Simulation summary

At the r2SCAN+U level, rock-salt MnO (evaluated at temperature T = 300 K) shows a frequency at 50% cumulative lattice thermal conductivity of 75 cm^-1 and a frequency at 90% cumulative lattice thermal conductivity of 239 cm^-1.
At the r²SCAN level, BaGa2Ge2O8 [P2_1/c] (evaluated at temperature T = 600 K) shows a frequency at 50% cumulative lattice thermal conductivity of 34 cm^-1 and a frequency at 90% cumulative lattice thermal conductivity of 138 cm^-1.
According to r²SCAN, Mn3Ni2 [P4/mmm] (at 300 K) has a frequency at 50% cumulative lattice thermal conductivity of 129 cm^-1 and a frequency at 90% cumulative lattice thermal conductivity of 196 cm^-1.
At the r²SCAN level, TiSn2O6 [P4_2/mnm] (evaluated at temperature T = 300 K) shows a frequency at 50% cumulative lattice thermal conductivity of 81 cm^-1 and a frequency at 90% cumulative lattice thermal conductivity of 215 cm^-1.
According to r2SCAN+rVV10, Ag2FeSnSe4 [Pmn2_1] (evaluated at temperature T = 300 K) has a frequency at 50% cumulative lattice thermal conductivity of 22 cm^-1 and a frequency at 90% cumulative lattice thermal conductivity of 78 cm^-1.
According to r2SCAN+U, MnGaNbO6 [P4_2nm] (evaluated at temperature T = 600 K) has a frequency at 50% cumulative lattice thermal conductivity of 91 cm^-1 and a frequency at 90% cumulative lattice thermal conductivity of 259 cm^-1.
At the r²SCAN level, Y3O4Br [Cmcm] (evaluated at temperature T = 600 K) shows a frequency at 50% cumulative lattice thermal conductivity of 93 cm^-1 and a frequency at 90% cumulative lattice thermal conductivity of 311 cm^-1.
According to r²SCAN, SrAg2V4O12 [P4/nbm] (evaluated at temperature T = 300 K) has a frequency at 50% cumulative lattice thermal conductivity of 46 cm^-1 and a frequency at 90% cumulative lattice thermal conductivity of 240 cm^-1.
At the r2SCAN+U level, Sr4CoTaO8 [Cmmm] (evaluated at temperature T = 600 K) shows a frequency at 50% cumulative lattice thermal conductivity of 66 cm^-1 and a frequency at 90% cumulative lattice thermal conductivity of 349 cm^-1.
According to r2SCAN+rVV10, InSeS [P2_1/c] (evaluated at temperature T = 600 K) has a frequency at 50% cumulative lattice thermal conductivity of 31 cm^-1 and a frequency at 90% cumulative lattice thermal conductivity of 84 cm^-1.
At the r²SCAN level, FeP4 [C222_1] (evaluated at temperature T = 300 K) shows a frequency at 50% cumulative lattice thermal conductivity of 144 cm^-1 and a frequency at 90% cumulative lattice thermal conductivity of 254 cm^-1.
According to r2SCAN+rVV10, CrPSe4 [C2/m] (evaluated at temperature T = 600 K) has a frequency at 50% cumulative lattice thermal conductivity of 36 cm^-1 and a frequency at 90% cumulative lattice thermal conductivity of 93 cm^-1.
At the r2SCAN+rVV10 level, GaSnON [Pca2_1] (evaluated at temperature T = 600 K) shows a frequency at 50% cumulative lattice thermal conductivity of 43 cm^-1 and a frequency at 90% cumulative lattice thermal conductivity of 126 cm^-1.
According to r2SCAN+U, CaMnO3 [R-3] (evaluated at temperature T = 300 K) has a frequency at 50% cumulative lattice thermal conductivity of 76 cm^-1 and a frequency at 90% cumulative lattice thermal conductivity of 232 cm^-1.
According to r²SCAN, AgAlS2 [Pna2_1] (evaluated at temperature T = 300 K) has a frequency at 50% cumulative lattice thermal conductivity of 31 cm^-1 and a frequency at 90% cumulative lattice thermal conductivity of 339 cm^-1.
According to r²SCAN, Sr2(CN2)F2 [P-3m1] (evaluated at temperature T = 300 K) has a frequency at 90% cumulative lattice thermal conductivity of 158 cm^-1.
At the r2SCAN+rVV10 level, Cs2GeCl6 [Fm-3m] (evaluated at temperature T = 300 K) shows a frequency at 50% cumulative lattice thermal conductivity of 33 cm^-1 and a frequency at 90% cumulative lattice thermal conductivity of 69 cm^-1.
According to r2SCAN+rVV10, Ba2I3Br [C2/m] (evaluated at temperature T = 300 K) has a frequency at 50% cumulative lattice thermal conductivity of 17 cm^-1 and a frequency at 90% cumulative lattice thermal conductivity of 46 cm^-1.
According to r²SCAN, Ag2ScGaS4 [I-4] (at 300 K) has a frequency at 50% cumulative lattice thermal conductivity of 27 cm^-1 and a frequency at 90% cumulative lattice thermal conductivity of 140 cm^-1.
At the r2SCAN+U level, UMoO5 [Pcca] (evaluated at temperature T = 300 K) shows a frequency at 50% cumulative lattice thermal conductivity of 67 cm^-1 and a frequency at 90% cumulative lattice thermal conductivity of 227 cm^-1.
According to r2SCAN+U, CrAsO4 [Pnma] (at 600 K) has a frequency at 50% cumulative lattice thermal conductivity of 79 cm^-1 and a frequency at 90% cumulative lattice thermal conductivity of 193 cm^-1.
At the r²SCAN level, B20 CoSi [P2_13] (evaluated at temperature T = 300 K) shows a frequency at 50% cumulative lattice thermal conductivity of 127 cm^-1 and a frequency at 90% cumulative lattice thermal conductivity of 243 cm^-1.
According to r2SCAN+rVV10, GaSiAsSe [P3m1] (at 600 K) has a frequency at 50% cumulative lattice thermal conductivity of 57 cm^-1 and a frequency at 90% cumulative lattice thermal conductivity of 124 cm^-1.
According to r2SCAN+U, CaNiRuO6 [C2] (at 300 K) has a frequency at 50% cumulative lattice thermal conductivity of 70 cm^-1 and a frequency at 90% cumulative lattice thermal conductivity of 166 cm^-1.